Simulation summary

compound  space group  system  method  remark  result
L12 FeNi₃  #221  -  HSE06  -  bulk modulus B_0 180 GPa
Ta₄Ir₅Sb₅  #82  -  r2SCAN shifted to the HSE06 gap  -  calculated excess of the optical onset over the energy gap 0.61 eV; direct optical absorption onset E_onset at 10 μm⁻¹ 2.39 eV; direct contribution to the absorption coefficient at 589 nm 0.38 per μm; photovoltaic efficiency limit of a 0.5 μm film from direct optical transitions 13.3 %
Cs₂LiMnBr₅  #36  -  r2SCAN+U+rVV10  -  energy above the convex hull 50 meV atom⁻¹; ρ_calc 3.93 g/cm³
TiPt2Zn  I4/mmm  -  r²SCAN  -  unscreened Drude ħω_p 2.40 eV; smallest eigenvalue of the unscreened plasma frequency tensor 2.06 eV; position of the lowest plasmon resonance 12.86 eV; solar energy absorption of an opaque layer 45 %; luminous transmittance T_lum for a 10 nm thin film 15 %; hyperbolic spectral bandwidth Δ(ħω) 0.00 eV
CaMo₆Te₈  #148  -  HSE06  -  calculated band gap with SOC 0.00 eV
chalcopyrite CuGaSe₂  -  -  r²SCAN  -  LTC in the direction of easiest heat flow at 300 K from the phonon Boltzmann equation at the r2SCAN level 8.73 W/(m K)
YNiGe  #62  -  r²SCAN  -  G-modulus 63 GPa; modulus of elasticity 160 GPa
Fe–Co–B–P amorphous alloy (48 at.% Fe, 17 at.% Co, 14 at.% B and 21 at.% P)  -  -  r²SCAN  a learned potential made the glass  harmonic phonon specific heat at 100 K 0.238 kJ/(kg K); harmonic phonon specific heat at 150 K 0.345 kJ/(kg K); harmonic phonon specific heat at 200 K 0.410 kJ/(kg K); harmonic phonon specific heat at 250 K 0.451 kJ/(kg K); harmonic phonon specific heat at 300 K 0.478 kJ/(kg K); harmonic phonon specific heat at 400 K 0.509 kJ/(kg K)
AgCuF5  P-1  -  r2SCAN+U  -  max. atomic-sphere spin moment m_s 0.83 μ_B
AgBiMo₄O₁₄  #79  -  r²SCAN  has imaginary modes  high-frequency dielectric constant ε_∞ 3.93; ε_ionic 14.5; index of refraction 1.98; birefringence δ 0.113; below-bandgap Fresnel reflectance 0.108; optical polarizability 38.9 Å³ per formula unit
Y₂Ni₄CuAs₃  #115  -  r²SCAN  -  ε_1 at 633 nm -0.44; ε″(633 nm) 12
SbAs₃Se₆  #11  V(As) defect, Wyckoff position 2e at (0.59, 0.25, 0.63)  HSE06  -  transition level (+1/-3) above E_v 0.40 eV; transition level (+1/-3) below E_c 0.54 eV
Ag₃FeO₄  #121  -  r²SCAN  -  T_Curie 599 K; MFA critical temperature T_c 731 K; Weiss temperature 731 K; magnon bandwidth 161 meV
ScMgIrPd  #99  -  r²SCAN  -  imaginary part of the dielectric constant due to interband transitions at 3 eV 8.3; imaginary part of the dielectric constant due to interband transitions at 5 eV 9.9
C₁₁H₁₆O₆  #4  -  r2SCAN+rVV10 shifted to the HSE06 gap  -  zero-frequency electronic refractive index 1.57; high-frequency dielectric constant ε_∞ 2.46; real refractive index (589 nm) 1.58; birefringence Δn at long wavelengths 0.086; 589 nm birefringence 0.095; Abbe number 55
Y₂Pt₅Cu₂Ga  #127  -  r²SCAN  -  imaginary part of the dielectric constant due to interband transitions at 0.5 eV 61; imaginary part of the dielectric constant due to interband transitions at 0.75 eV 74; imaginary part of the dielectric constant due to interband transitions at 1 eV 55; imaginary part of the dielectric constant due to interband transitions at 1.25 eV 40; imaginary part of the dielectric constant due to interband transitions at 1.5 eV 30; imaginary part of the dielectric constant due to interband transitions at 2 eV 24